First-principles data

| Crystal | Space group | System | Theory | Remark | Result |
|---|---|---|---|---|---|
| CaOBr | C2/m | - | GGA-PBEsol | - | lowest q = 0 optical phonon frequency ν_opt (minus sign if imaginary) 60.22 cm-1; average high-frequency dielectric constant 3.143; directionally averaged long-wavelength refractive index 1.773 |
| BaCdH2O2At2 | Cm | - | HSE06 | - | lowest q = 0 optical phonon frequency ν_opt (minus sign if imaginary) 27.97 cm-1 |
| Na3InP2 | Ibam | - | r2SCAN+D3(BJ)-ATM | - | lowest q = 0 optical phonon frequency ν_opt (minus sign if imaginary) 26.87 cm-1; average high-frequency dielectric constant 6.712; directionally averaged long-wavelength refractive index 2.591 |
| ScZr2Al intermetallic | I-4m2 | - | HSE06 | - | lowest q = 0 optical phonon frequency ν_opt (minus sign if imaginary) 109.3 cm-1 |
| SiGe | P-6m2 | -1.5% biaxial strain in the (10-10) plane | Tersoff (force field) | - | lowest q = 0 optical phonon frequency ν_opt (minus sign if imaginary) 82.62 cm-1 |
| discandium trisulfide | Pbcn | - | HSE06 | - | lowest q = 0 optical phonon frequency ν_opt (minus sign if imaginary) 65.32 cm-1 |
| MnNb2Rh3 intermetallic | P4/mmm | - | GGA-PBEsol | not the ground state | lowest q = 0 optical phonon frequency ν_opt (minus sign if imaginary) 91.06 cm-1 |
| yttrium indium tin carbide (Y6InSnC2) | Fm-3m | lattice fixed to that of Y6SnGeC2 | HSE06 | - | lowest q = 0 optical phonon frequency ν_opt (minus sign if imaginary) 64.19 cm-1 |
| InCl2Br | C2/m | +4.5% shear strain between [010] and [001] | PET-OMat-S+D3(BJ) (machine-learned potential) | - | lowest q = 0 optical phonon frequency ν_opt (minus sign if imaginary) 52.87 cm-1 |
| PdCuZn2 intermetallic | P4/mmm | - | rev-vdW-DF2 | - | lowest q = 0 optical phonon frequency ν_opt (minus sign if imaginary) 103.6 cm-1 |
| hafnium tantalum tungsten nitride (Hf3Ta2WN6) | P3m1 | - | SevenNet-l3i5 (machine-learned potential) | - | lowest q = 0 optical phonon frequency ν_opt (minus sign if imaginary) 51.25 cm-1 |
| titanium magnesium carbide (Ti3MgC) | Pm-3m | - | GAM | - | lowest q = 0 optical phonon frequency ν_opt (minus sign if imaginary) 153.1 cm-1 |
| EuAgSeF | P4/nmm | +2% uniaxial strain parallel to [110] | HSE06 | - | lowest q = 0 optical phonon frequency ν_opt (minus sign if imaginary) 43.88 cm-1 |
| lithium niobium telluride (LiNbTe2) | P63/mmc | - | WC | - | lowest q = 0 optical phonon frequency ν_opt (minus sign if imaginary) 35.90 cm-1 |
| ditantalum pentoxide | Cmmm | - | GGA-PBEsol | - | lowest q = 0 optical phonon frequency ν_opt (minus sign if imaginary) 10.25 cm-1 |
| GeSnS2Se2 | Pm | lattice fixed to that of HfSnS2Se2 | r2SCAN+rVV10 | - | lowest q = 0 optical phonon frequency ν_opt (minus sign if imaginary) 76.43 cm-1 |
| ZrPdNiGa intermetallic | F-43m | - | SevenNet-0 (machine-learned potential) | - | lowest q = 0 optical phonon frequency ν_opt (minus sign if imaginary) 54.99 cm-1 |
| Li2BaMg2Ga2 intermetallic | R-3m | - | GGA-PBEsol | - | lowest q = 0 optical phonon frequency ν_opt (minus sign if imaginary) 63.87 cm-1; phonon-limited in-plane resistivity ρab at room temperature 36.65 μΩ·cm; phonon-limited resistivity along the c axis at room temperature 109.7 μΩ·cm; EPC constant λ 0.643; conduction-electron mean free path at room temperature 4.163 nm |
| Cu3PTe4 | P-43m | - | PET-OMat-S (machine-learned potential) | metallic, and in good metals electrons carry most of the heat; the lattice part leaves out scattering by electrons, so may be too high | lowest q = 0 optical phonon frequency ν_opt (minus sign if imaginary) 51.28 cm-1; lattice thermal conductivity at room temperature, averaged over x, y and z 3.789 W/m-K; isotropic average of the lattice thermal conductivity tensor at room temperature in the absence of isotopic disorder 3.819 W/m-K |
| TaPd intermetallic | P4/nmm | - | BLYP | - | lowest q = 0 optical phonon frequency ν_opt (minus sign if imaginary) 108.7 cm-1 |
| GeSbSe3 | R-3 | - | r2SCAN+D3(BJ) | - | lowest q = 0 optical phonon frequency ν_opt (minus sign if imaginary) 32.66 cm-1 |
| Si2S3O | C2 | ε_biax = +2% in the (010) plane | PET-OMAD-S (machine-learned potential) | - | lowest q = 0 optical phonon frequency ν_opt (minus sign if imaginary) 102.4 cm-1 |
| MgPd4Zn2Ga | P4/mmm | - | GGA-PBEsol | - | lowest q = 0 optical phonon frequency ν_opt (minus sign if imaginary) 99.62 cm-1; phonon-limited in-plane resistivity ρab at room temperature 6.717 μΩ·cm; phonon-limited resistivity along the c axis at room temperature 3.742 μΩ·cm; EPC constant λ 0.203; conduction-electron mean free path at room temperature 24.62 nm |
| Y2Zn4AlGa3 intermetallic | C222 | - | r²SCAN | - | lowest q = 0 optical phonon frequency ν_opt (minus sign if imaginary) 62.22 cm-1 |
| copper bismuth telluride (CuBiTe3) | Cmc21 | - | GGA-PBEsol | - | lowest q = 0 optical phonon frequency ν_opt (minus sign if imaginary) 15.33 cm-1 |
| PdNi2Ga | P4/mmm | +0.8% biaxial strain in the (110) plane | PET-OMat-S (machine-learned potential) | - | lowest q = 0 optical phonon frequency ν_opt (minus sign if imaginary) 110.2 cm-1 |
| ordered In0.6Al0.4Sb | R3m | - | GGA-PBEsol | - | lowest q = 0 optical phonon frequency ν_opt (minus sign if imaginary) 26.11 cm-1; lattice thermal conductivity at room temperature, averaged over x, y and z 9.497 W/m-K; κph(300 K) perpendicular to the c axis 11.10 W/m-K; isotropic average of the lattice thermal conductivity tensor at room temperature in the absence of isotopic disorder 9.574 W/m-K |
| GeN3Cl | P21/m | lattice fixed to that of PbN3Cl | r²SCAN | - | lowest q = 0 optical phonon frequency ν_opt (minus sign if imaginary) -156.9 cm-1; average high-frequency dielectric constant 4.292; directionally averaged long-wavelength refractive index 2.072 |
| ordered Hf0.5Zr0.5O2 | P-4m2 | - | r²SCAN | - | lowest q = 0 optical phonon frequency ν_opt (minus sign if imaginary) 81.57 cm-1; lattice thermal conductivity κL along c at room temperature 3.111 W/m-K |
| InB3Sb2As2 | Amm2 | - | HSE06 | - | lowest q = 0 optical phonon frequency ν_opt (minus sign if imaginary) -29.68 cm-1 |
| YCuZn intermetallic | P-62m | - | PET-MAD-S 1.6 (machine-learned potential) | - | lowest q = 0 optical phonon frequency ν_opt (minus sign if imaginary) 94.12 cm-1 |
| tetradymite-type Bi2Te2Se | R-3m | - | PET-OMat-S+D3(BJ) (machine-learned potential) | - | lowest q = 0 optical phonon frequency ν_opt (minus sign if imaginary) 39.28 cm-1 |